Calculated properties

Q: What does PET-OMAD-S (machine-learned potential) give for CsScO2 (cesium scandium oxide) (space group P4/nmm)?
A: The lowest optical phonon at the zone centre (negative if imaginary) is 58.73 cm⁻¹, the mean lattice thermal conductivity at 300 K is 3.741 W/(m K), the lattice thermal conductivity across the c axis at 300 K is 4.880 W/(m K), the lattice thermal conductivity along the c axis at 300 K is 1.464 W/(m K) and the mean lattice thermal conductivity at 300 K with a single isotope of each element is 3.748 W/(m K).

Q: What does r2SCAN meta-GGA give for LaNiIn5 (space group P4/mmm)?
A: The plasma frequency is 5.12 eV, the rms Fermi velocity is 7.10 ×10⁵ m/s, the resistivity times mean free path is 14.3 ×10⁻¹⁶ Ω m², the lowest plasma frequency is 4.42 eV, the highest plasma frequency is 5.43 eV and the resistivity times mean free path along best axis is 13.0 ×10⁻¹⁶ Ω m².

Task: estimate the HSE06 hybrid DFT result for an arsenic–oxygen defect pair (As(Si)–O(i)) in zinc-blende GeSi (ordered alloy phase) (remark: As_Si–O_i(+1) can rearrange into a lower defect; shallow levels aren't counted).
Answer: only stable charge 1 e

Q: What does r2SCAN meta-GGA give for In2SnTe4 (space group I-4)?
A: The refractive indices for light polarised (across c) is 3.935 and the refractive indices for light polarised (along c) is 3.267.

Q: What does r²SCAN+rVV10 give for Pnma Sr2Si (100) on Pnma SrIn2O4 (001)?
A: The work of separation is 1.23 J/m², the shortest distance across is 2.29 Å and the interface dipole is -0.81 eV.

Q: What does WC give for KNbS2 (space group P-6m2) (remark: doubtful: it includes the strain energy of another functional's geometry)?
A: The energy of formation is -1.4 eV/atom.

Q: What does r²SCAN+rVV10 give for Na4P2Se6 (space group C2/m)?
A: The shear modulus is 11 GPa and the Young's modulus is 28 GPa.

Task: estimate the r2SCAN meta-GGA result for γ′-Co3Ta.
Answer: permittivity at 633 nm (ε1) 24 and permittivity at 633 nm (ε2) 43

Q: What does r2SCAN meta-GGA give for CrPt7 intermetallic (space group Fm-3m)?
A: The energy of formation is -0.2 eV/atom.

Q: What does HSE06 hybrid DFT give for AsBa2O6Sb (space group Cc)?
A: The theoretical least direct gap is 3.68 eV, the theoretical band gap with spin-orbit coupling is 3.66 eV, the density is 4.71 g/cm³ and the energy above competing phases is 50 meV/atom.

Task: estimate the r²SCAN+rVV10 result for Cs3TiTe3 (cesium titanium telluride) (space group C2/m).
Answer: energy of formation -1.2 eV/atom

Task: estimate the r²SCAN+U result for Rb2KMnF6 (rubidium potassium manganese fluoride) (space group I4/m).
Answer: hole mass (along c) 2.3 m_e